1. tetragonal barium magnesium cadmium oxide BaMgCd2O4 (space group #123): MACE-MPA-0 (machine-learned potential) unit cell volume (8 atoms) 125.1 Å³, volume per atom 15.64 Å³
2. face-centered cubic Ag: PET-OMat-S (machine-learned potential) cell volume (4 atoms) 71.46 Å³, volume per atom 17.86 Å³